{"formula": "Y2Si3", "sg": "Imm2, no. 44", "xc": "HSE06 hybrid DFT", "Debye temperature derived from elastic moduli [K]": 397.9}
{"formula": "V4C3", "sg": "C2/m, no. 12", "xc": "PET-MAD-S 1.6 (machine-learned potential)", "Debye temperature derived from elastic moduli [K]": 737.8}
{"formula": "Ti2CuPd5", "sg": "I4/mmm", "xc": "PET-OMat-S (machine-learned potential)", "Debye temperature derived from elastic moduli [K]": 365.9}
{"formula": "Pd5PtAl2", "sg": "I4/mmm, no. 139", "xc": "MACE-MPA-0 (machine-learned potential)", "Debye temperature derived from elastic moduli [K]": 321.4}
{"formula": "BaSrCaMg", "sg": "Pm, no. 6", "case": "2/2 SL", "xc": "r2SCAN meta-GGA", "Debye temperature derived from elastic moduli [K]": 156.8}
{"formula": "La3In2", "sg": "Immm", "xc": "GGA-PBEsol", "Debye temperature derived from elastic moduli [K]": 186.4}
{"formula": "γ′-TiNi3", "xc": "GGA-PBEsol", "Debye temperature derived from elastic moduli [K]": 538.9}
{"formula": "YScInN3", "sg": "Imm2, no. 44", "xc": "GGA-PBEsol", "Debye temperature derived from elastic moduli [K]": 579.2}
{"formula": "BaSrH2Br4", "sg": "Pm, no. 6", "xc": "r2SCAN meta-GGA", "Debye temperature derived from elastic moduli [K]": 170.8}
{"formula": "Na2AgCl3", "sg": "Immm, no. 71", "xc": "GGA-PBEsol", "Debye temperature derived from elastic moduli [K]": 234.7}
{"formula": "V2MoIr", "sg": "P4/mmm, no. 123", "xc": "GGA-PBEsol", "Debye temperature derived from elastic moduli [K]": 407.3}
{"formula": "Mg4SSeTe2", "sg": "P3m1, no. 156", "xc": "GGA-PBEsol", "Debye temperature derived from elastic moduli [K]": 214.9}